FeSbSe (space group P21/c), -1.2% biaxial strain in the (001) plane
functional: r²SCAN
lattice constant a: 6.128 Å
lattice constant b: 6.023 Å
lattice constant c: 6.222 Å
density: 8.062 g/cm³
mean distance to the nearest neighbour: 2.376 Å
shortest distance from Fe to its first shell of neighbours: 2.304 Å
expt.: unstrained FeSbSe (arsenopyrite type, P21/c): density 7.65 g/cm³ (298 K, X-ray density)